Computed values

compound  space group  case  method  defect formation energy at the valence band maximum (q = +1) [eV]  defect formation energy at the valence band maximum (q = 0) [eV]  defect formation energy at the valence band maximum (q = -1) [eV]
BaSb2Se4  P21/c  H interstitial defect, in the growth regime where the defect forms most readily  r2SCAN+rVV10 with HSE06 band edges  0.53  1.88  2.52